Simulation summary

* AgPt2B2 (I4/mmm): DFT-r2SCAN mean net atomic charge of Pt from Bader analysis -0.72 e, mean net atomic charge of Ag from Bader analysis 0.02 e, mean net atomic charge of B from Bader analysis 0.71 e
* Y4Pd12In (Im-3m): DFT-r2SCAN mean net atomic charge of Y from Bader analysis 1.79 e, mean net atomic charge of Pd from Bader analysis -0.64 e, mean net atomic charge of In from Bader analysis 0.49 e
* NiAgCl2F3 (C2/c): r²SCAN+U mean net atomic charge of Ag from Bader analysis 1.20 e, mean net atomic charge of Ni from Bader analysis 1.48 e, mean net atomic charge of Cl from Bader analysis -0.36 e, mean net atomic charge of F from Bader analysis -0.65 e
* ordered YGa1.5Al1.5 (Pmmm): DFT-r2SCAN mean net atomic charge of Y from Bader analysis 1.37 e, mean net atomic charge of Ga from Bader analysis -0.78 e, mean net atomic charge of Al from Bader analysis -0.13 e